| crystal | symmetry | case | theory | remark | result |
|---|---|---|---|---|---|
| KInPaCl6 | P-31c | - | r2SCAN+rVV10 | - | net magnetic moment μ 0.11 Bohr magnetons per atom |
| Ce₃HfO₈ | No. 221 | - | r²SCAN | - | calculated density 7.91 g cm⁻³; decomposition energy (negative if stable) 63 meV/atom; crystal binding energy relative to isolated atoms 7.09 eV atom⁻¹ |
| Be₃CdS₂Se₂ | No. 160 | - | SevenNet-l3i5 (machine-learned potential) | - | frequency of the lowest Γ-point optical mode (negative values denote imaginary frequencies) 40.02 cm⁻¹ |
| FrCuUTe₃ | No. 63 | - | r2SCAN+rVV10 | - | nearest-neighbour bond length d(Cu–Te) 2.61 angstrom; nearest-neighbour bond length d(U–Te) 3.02 angstrom; nearest-neighbour bond length d(Fr–Te) 3.85 angstrom |
| CuFeIrS₄ | No. 74 | - | r²SCAN | - | maximum sphere-projected spin moment 1.98 μB; altermagnetic stabilisation energy, min E_other − min E_AM -6.3 meV per magnetic atom |
| ScIn₂S₄ | No. 74 | - | r²SCAN | - | K_0 63 GPa |
| LuAsO4 | P4/nbm | - | HSE | - | frequency of the lowest Γ-point optical mode (negative values denote imaginary frequencies) 107.8 cm⁻¹ |
| Co₁₃Ir₂ | No. 2 | Mössbauer hyperfine parameters of 193Ir | r²SCAN | - | Ir isomer shift δ (vs. Ir metal) 0.84 mm/s |
| Rb₄BeAsP | No. 160 | - | WC | - | formation energy from the elements -0.36 eV atom⁻¹ |
| CaPd₃Sb | No. 74 | - | r²SCAN | - | formation energy from the elements -0.64 eV atom⁻¹ |
| Ba₂AuAl₇ | No. 115 | - | r²SCAN | - | 450 nm reflectance 59 %; 550 nm reflectance 60 %; 633 nm reflectance 59 %; 650 nm reflectance 59 % |
| Ni₂FeSbO₆ | No. 146 | - | r2SCAN+U | - | F_vib including zero-point energy at 50 K 69 meV/atom; F_vib including zero-point energy at 100 K 68 meV/atom; F_vib including zero-point energy at 200 K 61 meV/atom; F_vib including zero-point energy at 298 K 47 meV/atom; F_vib including zero-point energy at 600 K -31 meV/atom; F_vib including zero-point energy at 1000 K -191 meV/atom |
| Al(C₄O₄)(OH)·3H₂O | No. 2 | - | r2SCAN+rVV10 | - | main component V_zz of the EFG tensor at Al 0.68 ×10²¹ V/m²; η_Q(Al) 0.40; abs(C_Q) for Al 2.42 MHz; max. NQR freq. (Al) 0.705 MHz |
| InAlP₂(001) covered by IrGe | - | - | r2SCAN with HSE06 band edges | this method failed a lab check: a barrier's change between two contacts on one III–V crystal; this method failed a lab check: a barrier's change between two nitrides or other such compounds on Si or Ge | n-type barrier height 1.31 eV; p-type barrier height 0.93 eV |
| CrFe₂B₄ | No. 71 | - | r²SCAN | - | ε_2 at 3 eV excluding the intraband (Drude) term 14; ε_2 at 5 eV excluding the intraband (Drude) term 11 |
| BaY2CuO5 | Pnma | - | B3LYP | in its own antiferromagnetic order | net magnetic moment μ 0.00 Bohr magnetons per atom |